Computed values

crystal, space group, theory, calculated G0W0+BSE optical gap [eV], lowest zero-momentum exciton energy EX (G0W0/BSE) [eV], calculated exciton binding energy Eb accounted for in the optical band gap [eV]
HfN₄Nb₄O₈Ti, "P2₁, monoclinic", G0W0 with the Bethe-Salpeter equation (from r²SCAN), 2.62, 2.68, 0.22